Computed values

Cu₂SrGeSe₄ (space group Ama2, no. 40); r2SCAN+rVV10; unit-cell volume (32 atoms) 749.8 Å³
CuGa5Se8 (space group F-43m); optB88-vdW; unit-cell volume (Z = 4) 1280 Å³; volume per atom 22.86 Å³